{"formula": "largely disordered Zr3Pt on Al2O3, with 4.5 O/nm² at the interface", "xc": "r2SCAN meta-GGA", "remark": "a learned potential made the glass; this method failed its lab check", "effective work function of the metal on the dielectric [eV]": 3.604}
{"formula": "crystalline Ta3ZrC4 on ZrO2, with 4.5 O/nm² at the interface", "xc": "r2SCAN meta-GGA", "remark": "a learned potential made the glass; this method failed its lab check", "effective work function of the metal on the dielectric [eV]": 3.669}
{"formula": "Fe3Ti on ZrO2", "xc": "r2SCAN meta-GGA", "remark": "a learned potential made the glass; this method failed a lab check: effective work function on HfO₂", "effective work function of the metal on the dielectric [eV]": 3.99}
{"formula": "crystalline TaC on Al2O3", "xc": "r2SCAN meta-GGA", "remark": "a learned potential made the glass; this method failed its lab check", "effective work function of the metal on the dielectric [eV]": 3.900}
{"formula": "Mo3Ti on Al2O3", "xc": "r2SCAN meta-GGA", "remark": "a learned potential made the glass; this method failed a lab check: effective work function on HfO₂", "effective work function of the metal on the dielectric [eV]": 3.90}
{"formula": "Ta3Zr on ZrO2", "xc": "r2SCAN meta-GGA", "remark": "a learned potential made the glass; this method failed a lab check: effective work function on HfO₂", "effective work function of the metal on the dielectric [eV]": 3.855}
{"formula": "IrTi on SiO2", "xc": "r2SCAN meta-GGA", "remark": "a learned potential made the glass", "effective work function of the metal on the dielectric [eV]": 4.013, "Φ_m of the separated electrode [eV]": 3.638}
{"formula": "crystalline Mo3Ta on HfSiO4, with 4.5 O/nm² at the interface", "xc": "r2SCAN meta-GGA", "remark": "a learned potential made the glass; this method failed its lab check", "effective work function of the metal on the dielectric [eV]": 4.389}